Compound & Space group & Functional & Result \\
\hline
rhombohedral LiNbO$_{2}$ & R3m & r²SCAN & maximum Pockels coefficient r$_{max}$ 1.59 pm/V; (n³r)_max 53.5 pm/V; highest n³r normalized by the relative permittivity in the field direction 2.99 pm/V \\
trigonal Cs$_{3}$As$_{2}$Cl$_{9}$ & P$\bar{3}$m1 & r2SCAN+rVV10 & maximum Pockels coefficient r$_{max}$ 0.00 pm/V; (n³r)_max 0.00 pm/V; highest n³r normalized by the relative permittivity in the field direction 0.00 pm/V \\
cubic Y$_{2}$(CO$_{3}$)$_{3}$ & I2$_{1}$3 & r²SCAN & maximum Pockels coefficient r$_{max}$ 0.54 pm/V; (n³r)_max 2.35 pm/V; highest n³r normalized by the relative permittivity in the field direction 0.32 pm/V; index of refraction 1.629 \\
orthorhombic CaAg$_{2}$GeS$_{4}$ & I222 & r²SCAN & maximum Pockels coefficient r$_{max}$ 2.97 pm/V; (n³r)_max 45.2 pm/V; highest n³r normalized by the relative permittivity in the field direction 2.97 pm/V \\